Computed values

Q: What does DFT-r2SCAN give for BaPtCuIn5 in #44?
A: The elastic modulus c11 is 98.4 GPa, the elastic modulus c12 is 48.2 GPa, the elastic modulus c13 is 32.7 GPa, the elastic modulus c22 is 120 GPa, the elastic modulus c23 is 45.0 GPa and the elastic modulus c33 is 95.2 GPa.

Q: What does r²SCAN+rVV10 give for thorium tritelluride in #11?
A: The elastic modulus c46 is -0.1 GPa.

Q: What does DFT-r2SCAN give for Ca2Pt4Ga3As in #115?
A: The elastic modulus c11 is 149 GPa, the elastic modulus c12 is 85.8 GPa, the elastic modulus c13 is 114 GPa, the elastic modulus c33 is 164 GPa, the elastic modulus c44 is 41.7 GPa and the elastic modulus c66 is 29.9 GPa.

Task: estimate the DFT-r2SCAN result for TiTaAlN in #187.
Answer: elastic modulus c11 332 GPa, elastic modulus c12 141 GPa, elastic modulus c13 117 GPa, elastic modulus c33 350 GPa and elastic modulus c44 144 GPa